Fm-3m Al(100) on Fm-3m MgSe(100) was studied in r2SCAN+rVV10, where its shortest film–substrate distance equals 2.73 Å and its dipole-induced potential shift at the interface equals 0.389 eV.

RbHBrCl (space group Cm) was studied in r2SCAN + spin-orbit coupling, where its spin-splitting energy ΔE (VB) equals 51 meV, its spin-splitting parameter α of the valence band equals 0.34 eV Å and its conduction-electron spin splitting equals 0.00 meV.